Interstitial H in GaAlSb2 [I-42d] (in the growth that favours it most) was studied in r2SCAN+rVV10 with HSE06 band edges, where its energy of defect formation with the Fermi level at the gap centre equals 1.58 eV. A Se vacancy (VSe) in BiSiSe3 [#148] (under the most favorable growth conditions for the defect) was studied in r2SCAN+rVV10 with HSE06 band edges (remark: further charges may be stable), where its energy of defect formation with the Fermi level at the gap centre equals 1.62 eV. B incorporated on the Si sublattice (BSi) in Ti2Pt2SnSi [#6] (1a site (0.25, 0, 0.24), most favorable growth conditions for the defect) was studied in r2SCAN with HSE06 band edges, where its energy of defect formation with the Fermi level at the gap centre equals 2.63 eV. Within r2SCAN with HSE06 band edges, a N interstitial (N(i)) in phenacite-type Ge3N4 (in equilibrium with the host's decomposition products) (remark: further charges may be stable) is found to have an energy of defect formation with the Fermi level at the gap centre of 5.03 eV.